rhombohedral RbPrSe₂(0001) on top of monoclinic Ba₂Bi₂O₅(101̄) / r²SCAN+rVV10 / work of separation W_sep 0.670 J/m^2 / d_min (film–substrate) 2.84 Å / interface dipole Δ -1.48 eV
calcium niobium oxynitride (CaNbO₂N) in No. 14 / r²SCAN / Nb 4d electron count per atom (filled states) 2.7 / niobium 4d band centre (filled states only, valence band top at zero) -4.34 eV / O 2p electron count per atom (filled states) 5.0 / oxygen 2p band centre (filled states only, valence band top at zero) -4.05 eV / N 2p electron count per atom (filled states) 4.3 / nitrogen 2p band centre (filled states only, valence band top at zero) -1.83 eV
Zn₂CdS₂Te in No. 44, phosphorus incorporated on the tellurium sublattice, sublattice concentration 1/5 / r²SCAN+D4 / substitution energy 0.96 eV
Mg₆GeO₈ in No. 225, germanium monovacancy, under the most favorable growth conditions for the defect / r²SCAN with HSE06 band edges / defect formation energy of the -3 charge state for E_F at the valence band edge 14.74 eV / defect formation energy of the -4 charge state for E_F at the valence band edge 19.27 eV
scandium sesquitelluride (Sc₂Te₃) in No. 148 / r²SCAN+rVV10 and r²SCAN / frequency ω of the strongest infrared-active mode 187 cm^-1 / infrared intensity I_IR of the strongest IR-active phonon 1105 km/mol / combined IR intensity of all vibrational modes 2993 km/mol / ω_LO,max 281 cm^-1
Zr₂Y₂O₅S₂ in No. 139 / r²SCAN / zz component of the Y electric-field-gradient tensor in its principal axis system 0.38 ×10²¹ V/m² / EFG asymmetry (Y) 0.00 / zz component of the Zr electric-field-gradient tensor in its principal axis system 4.81 ×10²¹ V/m² / EFG asymmetry (Zr) 0.00 / magnitude of the Zr quadrupole coupling constant 20.5 MHz / maximum zirconium nuclear quadrupole resonance (NQR) frequency 6.14 MHz
Na₃Y₂ScSe₆ (sodium yttrium scandium selenide) in No. 12 / r²SCAN+rVV10 / average Bader volume per Na atom 9.4 Å3 / average Bader volume per Y atom 14.9 Å3 / average Bader volume per Sc atom 11.0 Å3 / average Bader volume per Se atom 37.1 Å3
NaSrRhH₆ (sodium strontium rhodium hydride) in No. 216, for T = 300 K / r²SCAN / median group speed of heat-conducting phonon modes 2.6 km s⁻¹